First-principles data

At the r2SCAN+rVV10 level, cubic PbSb2F12 (Pa-3, #205) shows a hole self-trapping energy of 1.55 eV and a depth of the self-trapped hole's level of 4.44 eV.

At the r²SCAN level, X1 phase Y2SiO5 shows a hole self-trapping energy of 0.96 eV and a depth of the self-trapped hole's level of 2.61 eV.

According to r²SCAN, tetragonal LiSiBO4 (I-4, #82) has a hole self-trapping energy of 1.11 eV and a depth of the self-trapped hole's level of 2.72 eV.

According to r²SCAN, tetragonal CsLiWO4 (I-4, #82) has a hole self-trapping energy of 0.73 eV and a depth of the self-trapped hole's level of 1.55 eV.

At the r²SCAN level, rhombohedral BaSn(BO3)2 (R-3, #148) shows a hole self-trapping energy of 0.89 eV and a depth of the self-trapped hole's level of 2.29 eV.

According to r2SCAN+rVV10, fluorite-type SrF2 has a hole self-trapping energy of 1.63 eV and a depth of the self-trapped hole's level of 4.42 eV.

According to r²SCAN, triclinic Ga2SiO5 (P-1, #2) has a hole self-trapping energy of 0.72 eV and a depth of the self-trapped hole's level of 2.08 eV.

According to r²SCAN, NaYO2 (R-3m) has a hole self-trapping energy of 0.56 eV and a depth of the self-trapped hole's level of 1.61 eV.

At the r²SCAN level, KVF6 (R-3m) shows a hole self-trapping energy of 1.46 eV and a depth of the self-trapped hole's level of 3.41 eV.

According to r²SCAN, rhombohedral CuBe2O2F (R-3m, #166) (remark: no self-trapped carrier was found) has a hole self-trapping energy of 0.00 eV.

According to r2SCAN+rVV10, SrTiO3 (R-3c) has a hole self-trapping energy of 0.19 eV and a depth of the self-trapped hole's level of 0.95 eV.

At the r2SCAN+rVV10 level, trigonal Cs2NaBiCl6 (P-3m1, #164) shows a hole self-trapping energy of 0.58 eV and a depth of the self-trapped hole's level of 1.42 eV.

At the r²SCAN level, rhombohedral ordered Na0.5Li0.5Cl (R-3m, #166) shows a hole self-trapping energy of 1.07 eV and a depth of the self-trapped hole's level of 3.02 eV.

At the r²SCAN level, rhombohedral KSbF6 (R-3, #148) shows a hole self-trapping energy of 1.65 eV and a depth of the self-trapped hole's level of 4.48 eV.